Task: estimate the SCAN+rVV10 result for LaCuAl5 (P4/mmm).
Answer: formation energy from the elements -0.2 eV/atom